Simulation summary

Crystal	Symmetry	Method	Result
Mn6WFe	Amm2, no. 38	PET-OMat-S (machine-learned potential)	unit cell volume (Z = 2) 189.5 Å³; volume per atom 11.85 Å³
Ta2Ru	P4/mmm, no. 123	r2SCAN	unit cell volume 98.76 Å³; number of atoms in the cell 6
KScSeTe	R3m, no. 160	r2SCAN	unit cell volume (hexagonal axes, 12 atoms) 351.4 Å³
Ag6ZnIn3	P21/m, no. 11	r2SCAN	unit cell volume 371.6 Å³; number of formula units Z 2
NiAs-type BaO	-	vdW-DF	unit cell volume (Z = 2) 87.01 Å³
SiO2	P21, no. 4	SevenNet-0 (machine-learned potential)	unit cell volume (Z = 4) 189.5 Å³
CsNaBi2Ti4O12	Amm2, no. 38	HSE06	unit cell volume (40 atoms) 565.3 Å³
Mn2ZnGe	P4/mmm, no. 123	r2SCAN	unit cell volume 56.24 Å³; number of atoms in the cell 4
Li2SrPbN2	Fmmm, no. 69	vdW-DF-C09	unit cell volume 845.3 Å³; number of atoms in the cell 48
Mg3NbSbO8	R3m, no. 160	r2SCANh	unit cell volume (hexagonal axes, Z = 3) 461.1 Å³
NaFe6Ag4	Fddd, no. 70	PBE	unit cell volume 1521 Å³; number of formula units Z 8
Hf11Ge2N10	R-3m, no. 166	r2SCAN	unit cell volume (hexagonal axes) 866.0 Å³; number of formula units Z 3